First-principles data

Ga$_3$In$_3$Sb$_2$As$_4$ [P3m1] / r²SCAN / unit cell volume (12 atoms) 333.1 Å³
AlCdSbTe [R3m] / r²SCAN / unit cell volume (hexagonal axes, 12 atoms) 384.1 Å³
GaInS$_3$ [R32] / GGA-PBE / unit cell volume (hexagonal axes) 623.3 Å³ / number of atoms in the cell 30
Sn$_4$Fe$_3$V$_3$ [Cm] / r²SCAN / unit cell volume 1426 Å³ / number of atoms in the cell 80